{"compound": "Sc2HfPt9", "space_group": "P4/mmm", "method": "r2SCAN", "bulk modulus K [GPa]": 229}